- Tl4CaMn3F12 (space group Im-3m): r2SCAN+U energy separation to the next valence band of the same spin 0.00 eV
- La8Cu3O16 (space group P1): r²SCAN energy separation to the next valence band of the same spin 0.14 eV